DFT results

CdPo (space group F-43m)
functional: PET-MAD-S 1.6 (machine-learned potential)
formation enthalpy: -0.37 eV per atom

BaMgO2 (space group P4/nmm)
functional: EV93
remark: doubtful
hole effective mass mh* harmonically averaged over directions: 1.565 mₑ

TiN (space group Fm-3m), migration of the S_N–V_N pair, rock-salt
functional: r2SCAN meta-GGA
three-dimensional migration energy: 3.82 eV
highest solute-jump saddle-point energy Esp: 3.82 eV

Rb₂TlAs (space group Amm2), lattice parameters set to Cs₂TlAs values
functional: HSE06 hybrid DFT
computed band gap: 0.59 eV

amorphous Hf77La18Si5 oxide
functional: r²SCAN+rVV10
remark: a learned potential made the glass; this method failed its lab check; its conductivities tend to be low
thermal conductivity at 300 K from Allen-Feldman theory: 0.806 W/(m K)
300 K thermal diffusivity: 0.328 mm²/s

CrPt₂Cu (space group Pmmm)
functional: r²SCAN+SOC
m_orb(Cr) for M ∥ c: 0.093 μ_B

Mg₃PdAg (space group Cmcm)
functional: r2SCAN meta-GGA
ρ × λ (worst axis): 11.0 ×10⁻¹⁶ Ω m²

Na₂Te (110)/tetragonal BaTiO₃ (210), coincidence cell 2
functional: r²SCAN+rVV10
W_sep: 0.806 J m⁻²
shortest film–substrate distance: 2.18 angstrom
interface dipole potential step ΔV: 0.582 eV

W₃Mo (space group Cmcm)
functional: r2SCAN meta-GGA
ε′(633 nm): 4.2
ε″(633 nm): 26

RbSmCdCl₆ (space group P-31c)
functional: HSE06 hybrid DFT
remark: 4f levels left out
computed band gap: 5.68 eV

MgZn₂As₂ (space group P-3m1)
functional: r2SCAN meta-GGA
shear modulus: 36 GPa
E: 92 GPa

Ti₂Pt₂InSb (space group I-42d), p-type carriers
functional: r²SCAN+SOC
remark: The undoped crystal's own electrons and holes change the coefficient by 10 μV/K or more up to 10¹⁸ per cm³ at 600 K and up to 10¹⁹ at 900 K, and the second set's often at heavier doping and lower temperature too. Those values hang on the gap, and on giving electrons and holes the same relaxation time
max. power factor/τ (T = 300 K): 11 ×10¹⁰ W/(m K² s)
max. power factor/τ (T = 600 K): 24 ×10¹⁰ W/(m K² s)
max. power factor/τ (T = 900 K): 28 ×10¹⁰ W/(m K² s)

Ir₂Cu₃ (space group R-3m)
functional: r2SCAN meta-GGA
orbital-resolved DOS at EF for Ir 5d (eV⁻¹ per Ir atom): 1.25
orbital-resolved DOS at EF for Cu 3d (eV⁻¹ per Cu atom): 0.22

Zn₂MoO₄(TeO₃) (space group P2₁), point defect N_O, 2a position (0.5, 0.11, 0.73), optimal growth conditions for forming this defect
functional: r²SCAN with HSE06 band edges
ΔEf(q = +3) with the Fermi energy at the VBM: 0.34 eV
ΔEf(q = +2) with the Fermi energy at the VBM: 1.31 eV
ΔEf(q = +1) with the Fermi energy at the VBM: 2.63 eV
ΔEf(q = 0) with the Fermi energy at the VBM: 4.08 eV
ΔEf(q = -1) with the Fermi energy at the VBM: 5.77 eV

KPuTiO₆ (space group P-31c)
functional: r2SCAN meta-GGA
effective mass of holes in the a–b plane: 10 mₑ
m*h,∥c: 11 mₑ

Ba₂Ag₂Zn₃ (space group C2/m)
functional: r2SCAN meta-GGA
remark: metallic, and in good metals electrons carry most of the heat
bulk-to-shear modulus ratio: 2.59
longitudinal sound velocity vL: 3.05 km s⁻¹
transverse sound velocity: 1.54 km s⁻¹
mean sound speed: 1.73 km s⁻¹
ΘD: 171 K
lower limit of lattice thermal conductivity: 0.38 W/(m K)